DFT results

Crystal	Symmetry	Theory	Density of states N(E) averaged over approximately EF ± 0.4 eV [states/eV per atom]
AlB2	P6/mmm	MS-PBEl	0.128